Simulation summary

formula, symmetry, case, method, remark, result
Cu₂RuSc₄, R-3m, -, DFT-r2SCAN, -, mean atomic volume 18.7 Å3/atom
Al2O3, C2/m, at 300 K, DFT-r2SCAN, -, frequency below which phonons contribute 50% of κL in 100 nm grains 150 cm-1; frequency below which phonons contribute 90% of κL in 100 nm grains 325 cm-1
KLaTe₂, R-3m, substitutional iodine on the tellurium site (I(Te)), r2SCAN+rVV10 with HSE06 band edges, -, (+1/0) donor level above the valence band 2.14 eV; (+1/0) donor level below the conduction band 0.06 eV
AgBa₃O₉Ta₂, C2/m, -, r2SCAN shifted to the HSE06 gap, -, principal index of refraction at λ = 589 nm with vibration direction 32° from c 2.72; refractive index n along [010] at λ = 589 nm 2.85; n(589 nm) at 34° from the a axis 3.21
BiFeSbSc₃Ti₃, P-62c, -, DFT-r2SCAN, -, mass density 5.969 g cm⁻³; average nearest-neighbor distance 2.742 Å; unit-cell edge length a 7.352 Å; unit cell dimension c 7.905 Å
AgCuO₈Re₂, C2/m, -, r2SCAN+rVV10, -, Bader volume averaged over Ag sites 24.9 Å³; Bader volume averaged over Cu sites 10.5 Å³; Bader volume averaged over Re sites 11.7 Å³; Bader volume averaged over O sites 15.5 Å³
AsF₄KO, P2₁/c, -, DFT-HSE06, -, theoretical energy band gap 6.40 eV
Mn4P3, C2/m, -, DFT-r2SCAN, -, Bader volume averaged over Mn sites 10.5 Å³; Bader volume averaged over P sites 17.7 Å³
Y2ZnRuO6, P212121, -, DFT-r2SCAN, the magnetic order is undecided, maximum local moment m_max 1.23 μ_B; magnetisation μ0M 0.19 T; min(E_non-FM) − EFM 0.2 meV per magnetic atom
Ga2Al, P4/mmm, -, rev-vdW-DF2, -, mean magnitude of the group velocity on the Fermi surface 10.19 10⁵ m/s
BLiS₃Sr, Pnma, -, "r2SCAN+U ΔSCF, scaled to measurement", -, estimated lowest 4f→5d absorption energy of Ce³⁺ 2.89 eV
Br₈CsMn₂Sr, P-3, -, r2SCAN+U+rVV10, -, mean atomic volume 34.5 Å3/atom
Bi₂SnZn, I-42d, uniaxial strain ∥ [001]: +1.5%, DFT-PBEsol, without LO-TO splitting, highest-frequency Γ mode without LO–TO splitting 171 cm-1
K2Tl2IrO6, C2/m, -, DFT-r2SCAN, -, G 31.4 GPa; Young's modulus E 81.3 GPa; transverse contraction ratio 0.29; mass density 7.22 g cm⁻³; bulk modulus under hydrostatic loading 60.3 GPa; universal anisotropy 1.6
Sr2PuS4, Pbam, -, r2SCAN+rVV10, -, hull distance 12 meV atom⁻¹; cohesion energy 5.04 eV/atom; mass density 4.94 g cm⁻³; heat of formation with spin-orbit effects included -2.214 eV/atom
SrCrVO5, C2/c, -, r2SCAN+U, -, highest lattice vibrational frequency 911 cm-1; highest LO phonon frequency at Γ 890 cm-1; ⟨ωph⟩ 378 cm-1; TD derived from the average phonon frequency 726 K; maximum phonon gap 76 cm-1; zero-point vibrational energy 70.4 meV atom⁻¹